First-principles data

At the HSE06 level, monoclinic Br5CuMn2 [Cm, #8] shows a sizes of the largest moments within atomic spheres (Mn) of 4.42 μB.
According to r2SCAN, orthorhombic ErMoN2 [Pnma, #62] has a density of 10.33 g/cm³, an energy above competing phases of -68 meV/atom and a states at Fermi level of 0.07 per eV per atom.